DFT results

BaNi(CO3)2 (R-3m); r²SCAN+U; energy above hull (E_hull) 41 meV/atom; ρ 4.35 g/cm³
Bi2ZnF12 (P-1); r²SCAN+rVV10; bismuth 6s occupation number per atom 0.9; barycentre of the filled part of the Bi 6s band referenced to the valence band edge Ev -7.95 eV; bismuth 6p occupation number per atom 0.8; barycentre of the filled part of the Bi 6p band referenced to the valence band edge Ev -3.31 eV; zinc 3d occupation number per atom 9.9; barycentre of the filled part of the Zn 3d band referenced to the valence band edge Ev -2.34 eV
ThAgPO (P4/nmm); r2SCAN meta-GGA; electron eff. mass (ab plane) 0.15 m_0; electron effective mass along c 0.89 m_0
orthorhombic Ga(111)/rhombohedral KNO3(11-20) interface, fit 2; r²SCAN+rVV10 with HSE06 band edges (remark: this method failed a lab check: a barrier's change between two metals on one substrate); Schottky barrier to the conduction band 0.542 eV; Schottky barrier to the valence band 4.51 eV
F-43m GaN(111)A on R-3 ScCl3(0001); r²SCAN+rVV10; separation work 1.27 J/m2; minimum atom–atom distance between film and substrate 2.03 angstrom; interface dipole potential step ΔV -1.23 eV
Ca2MoO5 (C2), n-type carriers; HSE06+SOC (remark: The electrons are so heavy that they may hop rather than move in bands, which the calculation assumes); 600 K Seebeck coefficient when doped to 1e+18 carriers per cubic centimeter -835 uV/K; 600 K Seebeck coefficient when doped to 1e+19 carriers per cubic centimeter -637 uV/K; 600 K Seebeck coefficient when doped to 1e+20 carriers per cubic centimeter -439 uV/K; 600 K Seebeck coefficient when doped to 1e+21 carriers per cubic centimeter -244 uV/K
BaMnIrO6 (P312), temperature: 600 K; r²SCAN+U; upper cut-off frequency enclosing 50% of the integrated spectral thermal conductivity κ(ω) for 100 nm grains 63 cm⁻¹; upper cut-off frequency enclosing 90% of the integrated spectral thermal conductivity κ(ω) for 100 nm grains 229 cm⁻¹
(Se4)(SO3F)2 (P-1); the Bethe-Salpeter equation (on r²SCAN's bands); S1 exciton binding energy (BSE) 0.754 eV; first bright exciton energy above S1 0.000 meV; splitting between the lowest singlet and the first non-dark singlet 0.000 meV; total oscillator strength f_tot of the first bright exciton 0.97 per nm³; lowest bright exciton oscillator strength for optimally polarised light 2.9 per nm³; singlet–triplet exchange splitting of the lowest exciton 857.9 meV
Ti2WRh (P4/mmm); r2SCAN meta-GGA; density of states at the Fermi level with spin-orbit coupling 0.58 per eV per atom; cohesive energy Ec including the spin-orbit interaction 6.01 eV per atom
TaMoNi6 (Pmm2); r2SCAN meta-GGA; calculated band gap with SOC 0.00 eV
LiGdCu2F8 (I222); r²SCAN shifted to the HSE06 gap; threshold energy for direct absorption of 1 per micrometer 5.32 eV; calculated absorption onset energy minus bandgap 0.14 eV; threshold energy for direct absorption of 10 per micrometer 7.55 eV; direct contribution to the absorption coefficient at 589 nm 0.00 per μm; photovoltaic efficiency limit of a 0.5 μm film from direct optical transitions 0.0 %
NaSr4B3N6 (Im-3m); r2SCAN meta-GGA; largest principal value of the r2SCAN BTE lattice thermal conductivity tensor at 300 K 3.87 W/(m K)
CoAuF5 (C2/c); r²SCAN+U; ρ 5.91 g/cm³; E_form (SOC) -1.711 eV per atom
RaCa2As2 (P-3m1); r²SCAN+rVV10; mh* (ab plane) 1.6 m_0; effective mass of holes in the c direction 5.8 m_0
Mg3Ni2Sn3 (Cmcm); r2SCAN meta-GGA; volume per atom 19.6 A^3/atom
SrLaSbTe (R3m), yttrium incorporated on the strontium sublattice; HSE06 hybrid DFT; (+/0) donor level above the valence band 0.90 eV; donor ionization energy (+/0) 0.01 eV